Calculated properties

rhombohedral RhTe6Br3 (R-3c) | AMSET without the carriers' screening of phonons (r²SCAN's bands fitted to HSE06's, with spin-orbit coupling) | mobility of holes at 600 K by AMSET: 10 cm²/(V s) | peak power factor with holes at 600 K by AMSET: 7.3 μW/(cm K²) | Seebeck coefficient with 10¹⁹ holes per cm³ at 600 K by AMSET: 396 μV/K | peak figure of merit with holes at 600 K for an assumed lattice: 0.35 | mobility of holes at 600 K by AMSET along the second-best axis: 9 cm²/(V s) | rate at which polar phonons scatter holes in the pure crystal at 600 K: 205.3 per ps
rhombohedral LuSbTe3 (R-3m), temperature: 600, bands: hse06, carriers: holes, doping: 19 | AMSET without the carriers' screening of phonons (r²SCAN's bands fitted to HSE06's, with spin-orbit coupling) | mobility of holes at 600 K by AMSET: 8 cm²/(V s) | mobility of holes at 600 K by AMSET along the second-best axis: 11 cm²/(V s) | share of polar phonons in the pure crystal's scattering of holes at 600 K: 90 % | rate at which polar phonons scatter holes in the pure crystal at 600 K: 214.0 per ps | mobility with 10¹⁹ holes per cm³ at 600 K by AMSET: 8 cm²/(V s) | conductivity with 10¹⁹ holes per cm³ at 600 K by AMSET: 13 S/cm
BaPo (Fm-3m) | AMSET without the carriers' screening of phonons (r²SCAN's bands fitted to HSE06's, with spin-orbit coupling) | mobility of holes at 600 K by AMSET: 15 cm²/(V s) | peak power factor with holes at 600 K by AMSET: 4.9 μW/(cm K²) | Seebeck coefficient with 10¹⁹ holes per cm³ at 600 K by AMSET: 329 μV/K | peak figure of merit with holes at 600 K for an assumed lattice: 0.24 | mobility of holes at 600 K by AMSET along the second-best axis: 15 cm²/(V s) | rate at which polar phonons scatter holes in the pure crystal at 600 K: 272.3 per ps
monoclinic Ba4Ag2O7 (P21/c), temperature: 600, carriers: holes, doping: 19 | AMSET, without screening, in r²SCAN+U with spin-orbit coupling | mobility of holes at 600 K by AMSET: 0.0 cm²/(V s) | Seebeck coefficient with 10¹⁹ holes per cm³ at 600 K by AMSET: 595 μV/K | peak power factor with holes at 600 K by AMSET: 2.2 μW/(cm K²)
orthorhombic ordered Hg0.25Zn0.75Se (Pmn21), temperature: 600, bands: hse06, carriers: holes, doping: 19 | AMSET without the carriers' screening of phonons (r²SCAN's bands fitted to HSE06's, without spin-orbit coupling) | mobility of holes at 600 K by AMSET: 8 cm²/(V s) | mobility of holes at 600 K by AMSET along the second-best axis: 8 cm²/(V s) | share of polar phonons in the pure crystal's scattering of holes at 600 K: 95 % | rate at which polar phonons scatter holes in the pure crystal at 600 K: 227.7 per ps | mobility with 10¹⁹ holes per cm³ at 600 K by AMSET: 7 cm²/(V s) | conductivity with 10¹⁹ holes per cm³ at 600 K by AMSET: 12 S/cm